[DFT-r2SCAN] Ta9VO25 (#82), Ta–V antisite pair, charge: 0: ΔE for site exchange of a nearby atom pair = 1.40 eV
[DFT-r2SCAN] Li3Tl (#225): closest Li–Li contact distance = 2.88 Å, minimum Li–Tl interatomic distance = 2.88 Å
[r²SCAN+rVV10] tetragonal Bi2O2Se(112)/cubic BP(111)B: work of separation per unit area = 1.64 J/m², minimum atom–atom distance between film and substrate = 1.36 Å
[r²SCAN+rVV10] Mg2Be6Te7Se (#115): ΔHf = -0.63 eV per atom